DFT results

r2SCAN+rVV10 gives As₂Se₂Te (C2/m) (remark: without LO-TO splitting) a top zone-centre optical mode of 241 cm^-1.
PET-OMat-S (machine-learned potential) predicts that In2CoNiSb2 (R3m) (+0.5% biaxial strain in the (10-10) plane) has a softest optical mode frequency at q = 0 (negative if unstable) of 74.54 cm^-1.
r2SCAN+rVV10 predicts that Pmmm KAuO2(011) on Fm-3m MgO(100), fit 2 has a work of separation of 0.725 J/m2, a shortest film–substrate distance of 2.14 Å and an interfacial dipole shift of -0.395 eV.
DFT (r2SCAN) gives Al₃La₆S₁₄ (P3) an average Bader charge of La of 1.96 e, an average Bader charge of Al of 2.34 e and an average Bader charge of S of -1.34 e.
DFT (r2SCAN) predicts that CuMgP (Pnma) (remark: without LO-TO splitting) has a top zone-centre optical mode of 338 cm^-1.
DFT (r2SCAN) predicts that LaAlSeS (Pm) (-1.6% biaxial strain in the (001) plane) has an energy difference ΔE with respect to the unstrained lattice of 4.755 meV/atom and an average in-plane stress (tensile positive) of -2.031 GPa.
DFT (r2SCAN) predicts that Ta4NbW3 (Pmmm) has a C11 of 341 GPa, a C12 of 188 GPa, a C13 of 183 GPa, a C22 of 319 GPa, a C23 of 207 GPa and a C33 of 322 GPa.
DFT (r2SCAN) predicts that Cr₃IrZr₂ (Cmcm) has an E_form of -0.27 eV per atom.
DFT (r2SCAN) predicts that Pd₆SrTh (P4/mmm) has a mass density of 10.75 g/cm³, an energy relative to competing phases of 58 meV/atom, a cohesive energy Ec of 4.74 eV per atom and an electronic density of states at the Fermi level N(EF) of 0.22 per eV per atom.
DFT (r2SCAN) gives Cu2SeS3 (Pm) a Fermi-level density of states of 0.44 per eV per atom.
DFT (r2SCAN) predicts that the (210) surface of CCd₂Th₃ (P4₁32) has a work function of 3.02 eV.
r2SCAN+rVV10 predicts that PbSe₃ (Pnma) has a real permittivity ε′ at 633 nm of 12 and an imaginary permittivity ε″ at 633 nm of 10.